First-principles data

## CsKHgSe2 [I-4m2]
r2SCAN meta-GGA results
unit-cell volume (10 atoms): 346.7 Å³

## beta-MgMoO4 [No. 12]
DFT-LDA results
volume of the unit cell (48 atoms): 617.8 Å³
volume per atom: 12.87 Å³

## HgF2 [Fm-3m]
OFR2 results
cell volume V (12 atoms): 169.1 Å³

## TlIn3I2Br2 [P21/m]
r2SCAN+rVV10 results
unit-cell volume (16 atoms): 545.6 Å³
volume per atom: 34.10 Å³

## CsAgTe [No. 187]
vdW-DF3-opt2 results
cell volume (Z = 1): 110.6 Å³

## TiGe2O6 [C2]
DFT (PBE) results
unit-cell volume: 289.9 Å³
number of formula units Z: 2
volume per atom: 16.10 Å³

## Li2SrSiS4 [No. 121]
optB86b-vdW results
volume of the unit cell (Z = 2): 323.8 Å³

## In7P4Sb3 [No. 160]
DFT (PBEsol) results
volume of the unit cell (hexagonal axes): 1225 Å³
number of atoms in the cell: 42

## SrGeAs2O8 [No. 12]
r2SCAN+D3(BJ) results
unit cell volume: 310.1 Å³
number of atoms in the cell: 24
volume per atom: 12.92 Å³

## B2CS [No. 122]
PBEsol+D3(BJ) results
unit cell volume (16 atoms): 137.2 Å³
volume per atom: 8.574 Å³

## Sc4Bi2PSe [P4/mmm]
DFT-LDA results
cell volume V: 176.5 Å³
number of formula units Z: 1
volume per atom: 22.07 Å³

## Nb2CN [Imm2]
OFR2 results
unit cell volume (Z = 2): 88.66 Å³

## AcNbO4 [Pnma]
HSE06 hybrid DFT results
unit cell volume (24 atoms): 351.6 Å³

## SbAsTe3 [C2/m]
r2SCAN+rVV10 results
cell volume (20 atoms): 630.8 Å³

## TiRuO4 [No. 65]
DFT (PBEsol) results
unit-cell volume: 125.3 Å³
number of atoms in the cell: 12

## Be4B [No. 129]
r2SCAN+D3 results
cell volume: 76.80 Å³
number of formula units Z: 2
volume per atom: 7.680 Å³

## NaMgAs [No. 129]
optB86b-vdW results
unit cell volume (6 atoms): 137.2 Å³
volume per atom: 22.86 Å³

## Zn2GeO4 [No. 121]
MACE-MPA-0 (machine-learned potential) results
cell volume: 192.1 Å³
number of atoms in the cell: 14

## Pd2Cu [No. 139]
DFT (PBEsol) results
volume of the unit cell: 81.17 Å³
number of atoms in the cell: 6

## Mg17MnAl11 [Cm]
r2SCAN meta-GGA results
cell volume V (Z = 2): 1137 Å³
volume per atom: 19.60 Å³

## BaGe7P12 [No. 148]
r2SCAN meta-GGA results
cell volume V (hexagonal axes, 60 atoms): 1308 Å³

## ordered In0.25Ga0.25Al0.5As0.5Sb0.5 [No. 6]
DFT (PBE) results
cell volume V: 451.8 Å³
number of atoms in the cell: 16

## K4Na2AsBi [P-6m2]
HSE06 hybrid DFT results
unit cell volume (8 atoms): 289.8 Å³
volume per atom: 36.23 Å³

## PdAu7 [No. 225]
DFT (PBEsol) results
volume of the unit cell: 532.3 Å³
number of formula units Z: 4
volume per atom: 16.64 Å³

## ZrPtS2Se2 [No. 6]
optB86b-vdW results
unit-cell volume (6 atoms): 130.0 Å³

## ScOCl [No. 129]
HSE06+D3 results
unit-cell volume (Z = 2): 92.52 Å³

## PtAu5Cu6 [No. 71]
DFT (PBEsol) results
conventional cell volume (Z = 2): 336.4 Å³

## Ti3ZnN2 [P63/mmc]
r2SCAN+D3(BJ) results
volume of the conventional unit cell: 139.9 Å³
number of formula units Z: 2

## TiNiGe2 [No. 31]
DFT (PBEsol) results
unit cell volume: 114.3 Å³
number of atoms in the cell: 8
volume per atom: 14.29 Å³

## Mn3(BO3)2 [No. 12]
r2SCAN+U results
unit cell volume: 237.8 Å³
number of formula units Z: 2

## CaIr [No. 194]
r2SCAN meta-GGA results
cell volume V: 96.92 Å³
number of formula units Z: 2

## ScPtZn [Cmcm]
DFT (PBEsol) results
volume of the unit cell: 200.9 Å³
number of formula units Z: 4